NbZrW₂C₄ (P2/m) was studied in DFT-HSE06, where its formation energy from the elements equals -0.35 eV atom⁻¹.